Formula; Space group; Functional; Cell volume V (16 atoms) [Å³]
MgZrIrIn; F-43m; PET-OMAD-S (machine-learned potential); 283.2